DFT results

formula	space group	method	result
barium magnesium fluoride (Ba6Mg11F34)	P-1	r²SCAN	largest phonon frequency in the Brillouin zone 585 cm-1; highest longitudinal-optic mode frequency at the Brillouin zone centre 585 cm-1; arithmetic mean of the phonon frequencies 277 cm-1; ΘD from the first moment of the phonon DOS 532 K; widest phononic band gap 0 cm-1; phonon zero-point energy EZP 51.6 meV per atom
Cs2SiS3	C2/m	r2SCAN+rVV10	largest phonon frequency in the Brillouin zone 618 cm-1; highest longitudinal-optic mode frequency at the Brillouin zone centre 618 cm-1; arithmetic mean of the phonon frequencies 194 cm-1; ΘD from the first moment of the phonon DOS 371 K; widest phononic band gap 95 cm-1; phonon zero-point energy EZP 36.0 meV per atom
PdAu15	P-6m2	r²SCAN	largest phonon frequency in the Brillouin zone 157 cm-1; arithmetic mean of the phonon frequencies 86 cm-1; ΘD from the first moment of the phonon DOS 165 K; widest phononic band gap 0 cm-1; phonon zero-point energy EZP 16.0 meV per atom; specific heat at constant volume at 298 K 0.128 J/g·K
MgGe2O5	P-1	r²SCAN	largest phonon frequency in the Brillouin zone 881 cm-1; highest longitudinal-optic mode frequency at the Brillouin zone centre 873 cm-1; arithmetic mean of the phonon frequencies 426 cm-1; ΘD from the first moment of the phonon DOS 817 K; widest phononic band gap 0 cm-1; phonon zero-point energy EZP 79.2 meV per atom
calcium aluminum nitride (Ca3AlN3)	P21/c	r²SCAN	largest phonon frequency in the Brillouin zone 742 cm-1; highest longitudinal-optic mode frequency at the Brillouin zone centre 742 cm-1; arithmetic mean of the phonon frequencies 339 cm-1; ΘD from the first moment of the phonon DOS 651 K; widest phononic band gap 22 cm-1; phonon zero-point energy EZP 63.1 meV per atom
yttrium thiophosphate (YPS4)	P-1	r2SCAN+rVV10	largest phonon frequency in the Brillouin zone 633 cm-1; highest longitudinal-optic mode frequency at the Brillouin zone centre 633 cm-1; arithmetic mean of the phonon frequencies 259 cm-1; ΘD from the first moment of the phonon DOS 498 K; widest phononic band gap 98 cm-1; phonon zero-point energy EZP 48.2 meV per atom
ScAl(BO3)2	R-3	r²SCAN	largest phonon frequency in the Brillouin zone 1415 cm-1; highest longitudinal-optic mode frequency at the Brillouin zone centre 1415 cm-1; arithmetic mean of the phonon frequencies 575 cm-1; ΘD from the first moment of the phonon DOS 1104 K; widest phononic band gap 282 cm-1; phonon zero-point energy EZP 107.0 meV per atom
PdSiF6	R-3	r²SCAN	largest phonon frequency in the Brillouin zone 834 cm-1; highest longitudinal-optic mode frequency at the Brillouin zone centre 830 cm-1; arithmetic mean of the phonon frequencies 362 cm-1; ΘD from the first moment of the phonon DOS 695 K; widest phononic band gap 109 cm-1; phonon zero-point energy EZP 67.4 meV per atom